First-principles data

Crystal & Symmetry & Theory & Result \\
\hline
Y-Sc-Mg compound YSc6Mg & P-6m2 & r2SCAN & cell volume V 206.6 Å³; number of atoms in the cell 8; volume per atom 25.83 Å³ \\
IrAsS3 & P1 & r²SCAN+rVV10 & cell volume V 1580 Å³; number of atoms in the cell 80 \\
Ca2La4Sb3N2 & I4/mmm & r²SCAN+rVV10 & cell volume V 623.7 Å³; number of formula units Z 2 \\
Fe2PtPdNi2 & P4/mmm & r2SCAN & cell volume V 76.36 Å³; number of atoms in the cell 6 \\
GaAlSeS & P3m1 & r²SCAN+D3(BJ) & cell volume V 92.30 Å³; number of formula units Z 1 \\
ThSn2O4 & I4/mmm & r²SCAN+rVV10 & cell volume V 228.9 Å³; number of atoms in the cell 14 \\
BaAg2AlS4 & I222 & HSE06 & cell volume V 367.8 Å³; number of formula units Z 2 \\
rubidium potassium nickel fluoride (RbKNiF6) & F-43m & PBEsol & cell volume V 560.9 Å³; number of atoms in the cell 36 \\
In5P2As2Sb & Imm2 & PET-OMAD-S (machine-learned potential) & cell volume V 563.4 Å³; number of formula units Z 2 \\
SnGeSb2 & I-42d & PET-OMat-S (machine-learned potential) & cell volume V 428.2 Å³; number of formula units Z 4 \\
TiSi4C5 & R3m & PBE & cell volume V (hexagonal axes, Z = 3) 330.5 Å³; volume per atom 11.02 Å³ \\
Tl3CdICl4 & C2/m & r²SCAN+rVV10 & cell volume V 1122 Å³; number of atoms in the cell 36 \\
SrGa2Se2Te2 & Cccm & PET-OMAD-S (machine-learned potential) & cell volume V (Z = 4) 818.0 Å³ \\
TiCoBi & F-43m & r2SCAN & cell volume V (12 atoms) 214.8 Å³; volume per atom 17.90 Å³ \\
V5Se4S4 & C2/m & r2SCAN & cell volume V (26 atoms) 486.5 Å³ \\
SrCaFe3RuSi4 & P4/nmm & PBEsol & cell volume V (Z = 2) 318.6 Å³ \\
AlBNP & P-6m2 & rVV10 & cell volume V (4 atoms) 64.65 Å³; volume per atom 16.16 Å³ \\
delta-Pd2Al3 & P-3m1 & rev-vdW-DF2 & cell volume V (Z = 1) 80.20 Å³; volume per atom 16.04 Å³ \\
HfSn & P213 & PBEsol & cell volume V (Z = 4) 175.5 Å³; volume per atom 21.93 Å³ \\
palladium thiophosphate (Pd3P2S8) & P-3m1 & r2SCAN & cell volume V 315.4 Å³; number of atoms in the cell 13 \\
lithium gold antimonide (Li2AuSb) & F-43m & PET-MAD-S 1.6 (machine-learned potential) & cell volume V (Z = 4) 280.5 Å³ \\
Mn-Ir-Ga compound MnIrGa2 & I4/mmm & r2SCAN & cell volume V (8 atoms) 112.6 Å³; volume per atom 14.07 Å³ \\
actinium silver oxide (AcAgO2) & R-3m & r2SCAN & cell volume V (hexagonal axes, Z = 3) 254.6 Å³; volume per atom 21.22 Å³ \\
vanadium manganese carbide (V8Mn12C5) & Pmmm & r2SCAN & cell volume V (25 atoms) 307.0 Å³ \\